First-principles data

r²SCAN run on CaPtGe2 (No. 63) finished: energy above the hull (EAH) = 0.0 meV atom⁻¹, energy of cohesion = 4.67 eV/atom, density of states at the Fermi level = 0.30 per eV per atom, γ_band = 2.80 mJ/(mol K²), calculated density = 8.02 g cm⁻³, spin-orbit-corrected formation energy per atom = -0.781 eV/atom
a learned potential, harmonic, on a structure that the potential relaxed and DFT didn't run on Ni3PdSb3 (R-3m) finished: upper edge divided by lower edge of the lowest-frequency gap in the phonon spectrum computed with a machine-learning force field (1 without a gap) = 1.06, vibrational zero-point energy calculated with a machine learning force field = 27.9 meV atom⁻¹, vibrational entropy at 298 K by a learned potential = 253.4 J/(mol K)
r²SCAN run on Ag2GaS3 (Imm2) finished: energy above the hull (EAH) = 75 meV atom⁻¹, energy of cohesion = 3.29 eV/atom, density of states at the Fermi level = 0.48 per eV per atom, γ_band = 6.84 mJ/(mol K²), calculated density = 4.83 g cm⁻³
r²SCAN run on Cu3In3O8 (No. 14) finished: vibrational contribution to the entropy at 50 K = 18 J/(mol K), vibrational contribution to the entropy at 100 K = 70 J/(mol K), vibrational contribution to the entropy at 200 K = 185 J/(mol K), vibrational contribution to the entropy at 298 K = 283 J/(mol K), vibrational contribution to the entropy at 600 K = 496 J/(mol K), vibrational contribution to the entropy at 1000 K = 668 J/(mol K)
r²SCAN run on Ce2Ru3Ge5 (No. 72) finished: energy above the hull (EAH) = 0.0 meV atom⁻¹, energy of cohesion = 5.30 eV/atom, density of states at the Fermi level = 0.60 per eV per atom, γ_band = 14.2 mJ/(mol K²), calculated density = 8.64 g cm⁻³
PBEsol+DMFT run on HfMoS3Te (No. 156), at 4 GPa finished: electronic specific-heat coefficient γ = 8.118 mJ/(mol K²)
r²SCAN run on Y5Ir4Si14 (No. 14) finished: energy above the hull (EAH) = 0.0 meV atom⁻¹, energy of cohesion = 5.79 eV/atom, density of states at the Fermi level = 0.34 per eV per atom, γ_band = 18.2 mJ/(mol K²), calculated density = 6.69 g cm⁻³, spin-orbit-corrected formation energy per atom = -0.805 eV/atom
r²SCAN run on ZrAl3 (No. 166) finished: orientation-averaged linear thermal expansion coefficient αL(300 K) = 10.72 ×10⁻⁶ K⁻¹, Grüneisen coefficient at a temperature of 300 K = 1.632, isobaric heat capacity Cp at T = 300 K = 91.60 J/(mol K), third-law entropy at 298.15 K = 97.84 J/(mol K); vs measured: ZrAl3 (tetragonal, I4/mmm): linear thermal expansion coefficient = 12.1 10⁻⁶/K